First-principles data

Formula, Space group, Theory, Result
intermetallic LiNbFePb, #216, HSE06, unit cell volume 233.8 Å³; number of atoms in the cell 16
La2Pd4Cu3, Cmce, r2SCAN, conventional cell volume (Z = 4) 646.2 Å³
AgH₃F₆, #2, r2SCAN+rVV10, cell volume 212.0 Å³; number of atoms in the cell 20
intermetallic BaPtAuIn, #160, SevenNet-l3i5 (machine-learned potential), "unit-cell volume (hexagonal axes, Z = 3) 331.9 Å³"
LiNbO3-type ZnSnO₃, -, r2SCAN, "unit cell volume (hexagonal axes, Z = 6) 337.2 Å³"
Co₃Ni₃Cd₂N₂ (cobalt nickel cadmium nitride), #47, PBEsol, unit cell volume (Z = 1) 108.9 Å³
Ba₂Sr₂Bi₃SnO₁₂, #148, r2SCAN+rVV10, unit cell volume (hexagonal axes) 921.0 Å³; number of atoms in the cell 60; volume per atom 15.35 Å³
MgBeSiC2, P3m1, r2SCAN, volume of the conventional unit cell (Z = 1) 47.40 Å³
SnZn3Hf4O12, Im-3, PBEsol, unit cell volume (40 atoms) 473.9 Å³
cubic ZrN, -, optB88-vdW, unit cell volume 97.65 Å³; number of formula units Z 4
intermetallic CaMg₂, #194, PBEsol, unit cell volume 330.7 Å³; number of formula units Z 4
Si₇C, #215, MS2, volume of the conventional unit cell (Z = 1) 138.0 Å³